Simulation summary

1. rhombohedral SbScSe2Te in R3m, No. 160, 2D sheet, 3-layer-thick film: MACE-MPA-0+D3(BJ) (machine-learned potential) energy of cleavage 0.52 J m⁻²
2. c-BN, (110) plane strained biaxially by +3%: mBJ average electron effective mass 0.41 m0
3. trigonal BrCuN in P-3m1, No. 164: r²SCAN+D3 mass density 4.09 g/cm^3, formation energy with respect to competing phases -4 meV/atom
4. vacancy-ordered double perovskite Cl6Rb2Sn in Fm-3m, No. 225: PBEsol wavenumber of the lowest-lying optical phonon at the Brillouin zone centre (negative if imaginary) 22.13 cm⁻¹